When BaCu2Te2 in Pnma is calculated with r2SCAN+rVV10, the Ba root mean square displacement (1D RMSD) at 0 K is 0.041 Å, the Cu root mean square displacement (1D RMSD) at 0 K is 0.056 Å and the Te root mean square displacement (1D RMSD) at 0 K is 0.039 Å.
We ran r2SCAN+U+rVV10 on double perovskite Cs2NaFeCl6 and found that its Cs root mean square displacement (1D RMSD) at 0 K is 0.049 Å, its Na root mean square displacement (1D RMSD) at 0 K is 0.070 Å, its Fe root mean square displacement (1D RMSD) at 0 K is 0.047 Å and its Cl root mean square displacement (1D RMSD) at 0 K is 0.064 Å.
We ran DFT-r2SCAN on BaZnCr2O8 in R-3 and found that its Ba root mean square displacement (1D RMSD) at 0 K is 0.041 Å, its Zn root mean square displacement (1D RMSD) at 0 K is 0.045 Å, its Cr root mean square displacement (1D RMSD) at 0 K is 0.040 Å and its O root mean square displacement (1D RMSD) at 0 K is 0.063 Å.
We ran DFT-r2SCAN on bismuth scandium oxide (BiScO3) in C2/c, monoclinic and found that its Bi root mean square displacement (1D RMSD) at 0 K is 0.032 Å, its Sc root mean square displacement (1D RMSD) at 0 K is 0.041 Å and its O root mean square displacement (1D RMSD) at 0 K is 0.060 Å.
We ran DFT-r2SCAN on Na2Al2Si3O10·2H2O in Fdd2, orthorhombic and found that its Na root mean square displacement (1D RMSD) at 0 K is 0.068 Å, its Al root mean square displacement (1D RMSD) at 0 K is 0.045 Å, its H root mean square displacement (1D RMSD) at 0 K is 0.151 Å, its Si root mean square displacement (1D RMSD) at 0 K is 0.043 Å and its O root mean square displacement (1D RMSD) at 0 K is 0.065 Å.
We ran r2SCAN+rVV10 on wurtzite CdTe in P63mc and found that its Cd root mean square displacement (1D RMSD) at 0 K is 0.049 Å and its Te root mean square displacement (1D RMSD) at 0 K is 0.043 Å.
When CsTbCdTe3 in Cmcm is calculated with r2SCAN+rVV10, the Cs root mean square displacement (1D RMSD) at 0 K is 0.051 Å, the Tb root mean square displacement (1D RMSD) at 0 K is 0.039 Å, the Cd root mean square displacement (1D RMSD) at 0 K is 0.046 Å and the Te root mean square displacement (1D RMSD) at 0 K is 0.042 Å.
When epsilon-NiIn in P6/mmm is calculated with DFT-r2SCAN, the Ni root mean square displacement (1D RMSD) at 0 K is 0.042 Å and the In root mean square displacement (1D RMSD) at 0 K is 0.038 Å.
We ran r2SCAN+U on SrCo3(PO4)3 in Imma, orthorhombic and found that its Sr root mean square displacement (1D RMSD) at 0 K is 0.042 Å, its Co root mean square displacement (1D RMSD) at 0 K is 0.040 Å, its P root mean square displacement (1D RMSD) at 0 K is 0.039 Å and its O root mean square displacement (1D RMSD) at 0 K is 0.056 Å.
When MgZnNI in Pnma, orthorhombic is calculated with DFT-r2SCAN, the Mg root mean square displacement (1D RMSD) at 0 K is 0.063 Å, the Zn root mean square displacement (1D RMSD) at 0 K is 0.049 Å, the N root mean square displacement (1D RMSD) at 0 K is 0.055 Å and the I root mean square displacement (1D RMSD) at 0 K is 0.044 Å.
We ran r2SCAN+U on zinc nickel titanium oxide (ZnNiTiO4) in Imma, orthorhombic and found that its Zn root mean square displacement (1D RMSD) at 0 K is 0.041 Å, its Ni root mean square displacement (1D RMSD) at 0 K is 0.039 Å, its Ti root mean square displacement (1D RMSD) at 0 K is 0.042 Å and its O root mean square displacement (1D RMSD) at 0 K is 0.052 Å.
We ran DFT-r2SCAN on copper titanium selenide (Cu2TiSe3) in C2/m, monoclinic and found that its Cu root mean square displacement (1D RMSD) at 0 K is 0.049 Å, its Ti root mean square displacement (1D RMSD) at 0 K is 0.045 Å and its Se root mean square displacement (1D RMSD) at 0 K is 0.041 Å.
We ran DFT-r2SCAN on BaBiO(AsO4) in P-1, triclinic and found that its Ba root mean square displacement (1D RMSD) at 0 K is 0.039 Å, its Bi root mean square displacement (1D RMSD) at 0 K is 0.033 Å, its As root mean square displacement (1D RMSD) at 0 K is 0.038 Å and its O root mean square displacement (1D RMSD) at 0 K is 0.064 Å.
When BaVAs2O8 in P21/c, monoclinic is calculated with r2SCAN+U, the Ba root mean square displacement (1D RMSD) at 0 K is 0.042 Å, the V root mean square displacement (1D RMSD) at 0 K is 0.041 Å, the As root mean square displacement (1D RMSD) at 0 K is 0.037 Å and the O root mean square displacement (1D RMSD) at 0 K is 0.064 Å.
When BaSr2MgSi2O8 in P-3m1 is calculated with DFT-r2SCAN, the Ba root mean square displacement (1D RMSD) at 0 K is 0.039 Å, the Sr root mean square displacement (1D RMSD) at 0 K is 0.039 Å, the Mg root mean square displacement (1D RMSD) at 0 K is 0.048 Å, the Si root mean square displacement (1D RMSD) at 0 K is 0.040 Å and the O root mean square displacement (1D RMSD) at 0 K is 0.061 Å.
We ran r2SCAN+rVV10 on SrBi3 in Pm-3m and found that its Sr root mean square displacement (1D RMSD) at 0 K is 0.049 Å and its Bi root mean square displacement (1D RMSD) at 0 K is 0.043 Å.
We ran DFT-r2SCAN on NaBeSb in P63/mmc and found that its Na root mean square displacement (1D RMSD) at 0 K is 0.078 Å, its Be root mean square displacement (1D RMSD) at 0 K is 0.074 Å and its Sb root mean square displacement (1D RMSD) at 0 K is 0.041 Å.
We ran DFT-r2SCAN on SrGeTeO6 in P312 and found that its Sr root mean square displacement (1D RMSD) at 0 K is 0.041 Å, its Ge root mean square displacement (1D RMSD) at 0 K is 0.035 Å, its Te root mean square displacement (1D RMSD) at 0 K is 0.029 Å and its O root mean square displacement (1D RMSD) at 0 K is 0.054 Å.
We ran DFT-r2SCAN on ScTe in P63/mmc and found that its Sc root mean square displacement (1D RMSD) at 0 K is 0.052 Å and its Te root mean square displacement (1D RMSD) at 0 K is 0.038 Å.
When lithium cerium phosphide (Li2CeP2) in P-3m1, trigonal is calculated with DFT-r2SCAN, the Li root mean square displacement (1D RMSD) at 0 K is 0.090 Å, the Ce root mean square displacement (1D RMSD) at 0 K is 0.034 Å and the P root mean square displacement (1D RMSD) at 0 K is 0.052 Å.
We ran DFT-r2SCAN on Mg2NiH4 in C2/c and found that its Mg root mean square displacement (1D RMSD) at 0 K is 0.061 Å, its Ni root mean square displacement (1D RMSD) at 0 K is 0.043 Å and its H root mean square displacement (1D RMSD) at 0 K is 0.148 Å.
We ran r2SCAN+U on lanthanum nickel cobalt oxide (La2NiCoO6) in R-3, rhombohedral and found that its La root mean square displacement (1D RMSD) at 0 K is 0.033 Å, its Ni root mean square displacement (1D RMSD) at 0 K is 0.036 Å, its Co root mean square displacement (1D RMSD) at 0 K is 0.033 Å and its O root mean square displacement (1D RMSD) at 0 K is 0.059 Å.
We ran DFT-r2SCAN on Ba7Sc(BO3)6 in R-3 and found that its Ba root mean square displacement (1D RMSD) at 0 K is 0.040 Å, its Sc root mean square displacement (1D RMSD) at 0 K is 0.043 Å, its B root mean square displacement (1D RMSD) at 0 K is 0.056 Å and its O root mean square displacement (1D RMSD) at 0 K is 0.065 Å.
When niobium iron germanide (NbFe6Ge6) in P6/mmm, hexagonal is calculated with DFT-r2SCAN, the Nb root mean square displacement (1D RMSD) at 0 K is 0.036 Å, the Fe root mean square displacement (1D RMSD) at 0 K is 0.039 Å and the Ge root mean square displacement (1D RMSD) at 0 K is 0.039 Å.